Simulation summary

Task: estimate the PBEsol result for arsenopyrite-type RhSb<sub>2</sub>.
Answer: conventional cell volume 259.6 Å³ and number of formula units Z 4

Task: estimate the r2SCAN result for Co<sub>2</sub>V<sub>3</sub>O<sub>10</sub> (space group C2/m).
Answer: conventional cell volume 272.1 Å³ and number of formula units Z 2

Q: What does r²SCAN+rVV10 give for WOCl<sub>4</sub> (space group I4)?
A: The conventional cell volume is 277.2 Å³ and the number of formula units Z is 2.

Task: estimate the r2SCAN result for Ba2In3Al4Sn (space group P-4m2).
Answer: conventional cell volume 269.2 Å³, number of atoms in the cell 10 and volume per atom 26.92 Å³

Task: estimate the r²SCAN+rVV10 result for GaSbSe (space group Cm).
Answer: conventional cell volume 352.6 Å³ and number of formula units Z 4

Task: estimate the r2SCAN result for YZnPO (space group R-3m).
Answer: conventional cell volume (hexagonal axes, Z = 6) 393.8 Å³

Q: What does GFN1-xTB (tight binding) give for AlGaAs<sub>2</sub> (space group Cm)?
A: The conventional cell volume is 182.4 Å³, the number of formula units Z is 2 and the volume per atom is 22.80 Å³.

Task: estimate the r²SCAN+rVV10 result for CsK<sub>2</sub>Ag<sub>3</sub>As<sub>2</sub> (space group R-3m).
Answer: conventional cell volume (hexagonal axes) 675.8 Å³, number of formula units Z 3 and volume per atom 28.16 Å³

Task: estimate the r2SCAN result for CsMn<sub>2</sub>SbBr<sub>2</sub> (space group P222).
Answer: conventional cell volume 2318 Å³ and number of formula units Z 12

Task: estimate the MACE-MPA-0 (machine-learned potential) result for YScAl<sub>2</sub>N<sub>4</sub> (space group C2/m).
Answer: conventional cell volume 172.3 Å³ and number of formula units Z 2

Q: What does r2SCAN give for Mn (space group Im-3m)?
A: The conventional cell volume is 29.90 Å³, the number of atoms in the cell is 2 and the volume per atom is 14.95 Å³.

Q: What does r2SCAN give for P2O5 (space group C2/c)?
A: The conventional cell volume is 287.7 Å³ and the number of atoms in the cell is 28.

Q: What does r2SCAN give for K4PdP2S8 (space group P-1)?
A: The conventional cell volume (Z = 1) is 396.4 Å³.

Q: What does rVV10 give for PdTeBr2 (space group P21/m)?
A: The conventional cell volume is 215.8 Å³ and the number of formula units Z is 2.

Q: What does r2SCAN give for Sr<sub>3</sub>PbCu<sub>2</sub>O<sub>6</sub> (space group C2)?
A: The conventional cell volume (Z = 2) is 350.7 Å³ and the volume per atom is 14.61 Å³.

Task: estimate the r²SCAN+rVV10 result for wurtz-kesterite Li<sub>2</sub>ZnSnSe<sub>4</sub>.
Answer: conventional cell volume (Z = 2) 390.9 Å³ and volume per atom 24.43 Å³

Q: What does r2SCAN give for KInC<sub>2</sub>O<sub>6</sub> (space group R-3)?
A: The conventional cell volume (hexagonal axes) is 395.8 Å³ and the number of formula units Z is 3.

Task: estimate the r2SCAN result for ZrCo<sub>2</sub>Sn<sub>2</sub> (space group Pmmn).
Answer: conventional cell volume 176.9 Å³ and number of formula units Z 2

Task: estimate the r2SCAN result for Cu2O3 (space group Fdd2).
Answer: conventional cell volume 392.2 Å³ and number of atoms in the cell 40

Task: estimate the PET-OMAD-S (machine-learned potential) result for Ti<sub>6</sub>In<sub>6</sub>PN<sub>2</sub> (space group C2/m).
Answer: conventional cell volume 515.4 Å³ and number of formula units Z 2

Task: estimate the r2SCAN result for ScZrNi<sub>4</sub>In<sub>2</sub> (space group P-6m2).
Answer: conventional cell volume (8 atoms) 126.8 Å³ and volume per atom 15.85 Å³

Q: What does MS2 give for LiO (space group F-43m)?
A: The conventional cell volume is 86.62 Å³ and the number of atoms in the cell is 8.

Q: What does r2SCAN give for Na6Au2Ga (space group R-3m)?
A: The conventional cell volume (hexagonal axes, Z = 3) is 677.7 Å³ and the volume per atom is 25.10 Å³.

Q: What does MACE-MPA-0+D3(BJ) (machine-learned potential) give for LiScO2 (space group I41/amd)?
A: The conventional cell volume (Z = 4) is 162.4 Å³.